rubidium dititanate (Rb2Ti2O5) [C2/m, #12] was studied in DFT-r2SCAN, where its E_ST (hole) equals 0.72 eV and its separation between the STH level and the top of the valence band equals 1.81 eV.